Simulation summary

We ran DFT-r2SCAN on TiTa₂Al (#123) and found that its unit cell volume is 68.32 Å³, its number of atoms in the cell is 4 and its volume per atom is 17.08 Å³.
We ran DFT-HSE06 on Sr₂PoS (#123) and found that its volume of the unit cell (4 atoms) is 136.7 Å³ and its volume per atom is 34.17 Å³.
We ran DFT-r2SCAN on MnPt6Sb (P4/mmm) and found that its conventional cell volume is 126.3 Å³ and its number of atoms in the cell is 8.
When MgIr₂Si₂ (#59) is calculated with PET-MAD-S 1.6 (machine-learned potential), the unit cell volume is 153.6 Å³ and the number of formula units Z is 2.
When LiBeAs (#129) is calculated with r2SCAN+rVV10, the conventional cell volume (Z = 2) is 85.80 Å³.
We ran DFT-r2SCAN on Sc₂CuAuSn₂ (#6) and found that its unit-cell volume is 509.5 Å³ and its number of atoms in the cell is 24.
When Mo₄Rh₃B₄ (#69) is calculated with DFT-PBE, the cell volume is 534.2 Å³, the number of formula units Z is 4 and the volume per atom is 12.14 Å³.
When In3GaN4 (Pm) is calculated with GFN1-xTB (tight binding), the conventional cell volume is 128.9 Å³ and the number of atoms in the cell is 8.
We ran DFT (LDA) on YAl3N4 (Pm-3m) and found that its unit-cell volume (8 atoms) is 80.63 Å³.
When CuSbS₂ (copper antimony disulphide) (#160) is calculated with DFT-PBEsol, the unit cell volume (hexagonal axes) is 271.3 Å³ and the number of formula units Z is 3.
When TaS2 (R-3m) is calculated with r2SCAN+rVV10, the cell volume V (hexagonal axes) is 179.0 Å³ and the number of formula units Z is 3.
When BaPbHf₂O₆ (#38) is calculated with vdW-DF-cx, the unit cell volume is 286.7 Å³, the number of formula units Z is 2 and the volume per atom is 14.34 Å³.
We ran HSEsol on ZrTa₂O₇ (#15) and found that its cell volume is 480.8 Å³, its number of formula units Z is 4 and its volume per atom is 12.02 Å³.
When V₅Se₂S₂ (#12) is calculated with MACE-MPA-0 (machine-learned potential), the cell volume V (Z = 2) is 267.3 Å³.
We ran PET-OMAD-S (machine-learned potential) on LuTi₂Al₂Ga₂ (#44) and found that its volume of the conventional unit cell (Z = 2) is 239.0 Å³ and its volume per atom is 17.07 Å³.
When rocksalt europium monotelluride is calculated with r2SCAN+D3, the volume of the unit cell (Z = 4) is 275.9 Å³.
When YNi2Zn4 (I4/mmm) is calculated with PET-OMat-S (machine-learned potential), the unit cell volume (Z = 2) is 208.7 Å³.
When K₂O (dipotassium monoxide) (#136) is calculated with DFT (LDA), the unit cell volume (6 atoms) is 142.3 Å³ and the volume per atom is 23.72 Å³.
We ran r2SCAN+rVV10 on Pt₃InAs₅ (#29) and found that its cell volume V (Z = 8) is 1331 Å³.
We ran PET-OMat-S (machine-learned potential) on Sc₂S (#194) and found that its conventional cell volume is 125.8 Å³ and its number of atoms in the cell is 6.
We ran r2SCANh on Li₃P₇ (trilithium heptaphosphide) (#19) and found that its conventional cell volume is 786.0 Å³ and its number of atoms in the cell is 40.
When Ce₂RuN₃ (#71) is calculated with DFT-r2SCAN, the unit-cell volume (12 atoms) is 166.7 Å³.
When La₃Zn₉Al₂ (#71) is calculated with DFT-r2SCAN, the volume of the unit cell (28 atoms) is 546.3 Å³.
When RuP₂O₆ (#15) is calculated with DFT-r2SCAN, the unit-cell volume is 866.2 Å³, the number of formula units Z is 8 and the volume per atom is 12.03 Å³.